Calculated properties

Calculations on CoO<sub>9</sub>Sr<sub>3</sub>Ti<sub>2</sub> [#164] with r2SCAN+U yield a principal component of the electric field gradient at the cobalt site of 13.6 ×10²¹ V/m², an electric field gradient asymmetry η at the cobalt nucleus of 0.06, a magnitude of C<sub>Q</sub>(Co) of 138 MHz, a highest Co NQR frequency of 29.5 MHz, a principal component of the electric field gradient at the titanium site of -0.122 ×10²¹ V/m² and an electric field gradient asymmetry η at the titanium nucleus of 0.18.

Calculations on C<sub>3</sub>Fe<sub>17</sub>Tm<sub>2</sub> [#166] with r2SCAN meta-GGA yield a principal component of the electric field gradient at the carbon site of 0.86 ×10²¹ V/m² and an electric field gradient asymmetry η at the carbon nucleus of 0.46.

Calculations on Hf<sub>5</sub>SeSn<sub>3</sub> [#193] with r2SCAN meta-GGA yield a principal component of the electric field gradient at the tin site of 11.0 ×10²¹ V/m², an electric field gradient asymmetry η at the tin nucleus of 0.29, a principal component of the electric field gradient at the selenium site of -8.77 ×10²¹ V/m² and an electric field gradient asymmetry η at the selenium nucleus of 0.00.

With r2SCAN+rVV10, we obtain for As<sub>2</sub>Fr<sub>2</sub>InK [#72] a principal component of the electric field gradient at the francium site of -17.8 ×10²¹ V/m², an electric field gradient asymmetry η at the francium nucleus of 0.52, a principal component of the electric field gradient at the potassium site of -2.91 ×10²¹ V/m², an electric field gradient asymmetry η at the potassium nucleus of 0.76, a magnitude of C<sub>Q</sub>(K) of 4.25 MHz and a highest K NQR frequency of 2.32 MHz.